Simulation summary

formula  space group  case  functional  result
NbVRu  I4mm  -  PBEsol  lowest optical phonon frequency at Γ (imaginary shown as negative) 161.6 cm-1
PdTh2Se4  #43  -  r2SCAN+rVV10  centroid of the occupied Se 4p PDOS (E_VBM = 0) -2.91 eV
YCuMgTe3  #11  -  r2SCAN+rVV10  average QTAIM charge of Y 1.83 e; average QTAIM charge of Cu 0.07 e; average QTAIM charge of Mg 1.65 e; average QTAIM charge of Te -1.18 e
LaCuO3  Pbcm  (010) surface, 6.3 Å film  HSE06  ⟨dNN⟩ 1.938 Å; slab thickness between the outermost nuclei 4.194 Å; minimum interatomic distance 1.787 Å